Q: What does hybrid DFT (HSE06) give for Cu_i in glassy Al0.5N0.5 (site-to-site average) (remark: this method missed its lab check in oxides; a learned potential made the glass; only 3 of 6 sites gave a value)?
A: The vertical level above valence band (charge 0 to -1) is 3.65 eV and the vertical level below conduction band (charge 0 to -1) is -0.09 eV.